First-principles data

Q: What does r²SCAN give for AgCuZnSiTe4 (space group I-4)?
A: The unit-cell volume (Z = 2) is 451.4 Å³.